r2SCAN+rVV10 gives Pm-3m TbZn(110) on P21/c La2SiO5(100) (remark: this method failed a lab check: work of separation) an interface separation energy of 1.29 J m⁻².
r2SCAN+rVV10 predicts that Pt (111) deposited on LaPO4 (001) has an interface spacing of 2.00 Å.
r²SCAN predicts that Sc6Mg7 in R-3m has an elastic shear modulus of 25.1 GPa, an elastic modulus (E) of 64.6 GPa, a transverse contraction ratio of 0.29, a D_calc of 2.37 g/cm3, a bulk modulus of 50.4 GPa and a universal anisotropy index A^U of 0.38.
HSE12s gives a 2D sheet of NbOBr2 in P-1 (2-layer slab) a computed minimum direct band gap of 2.017 eV.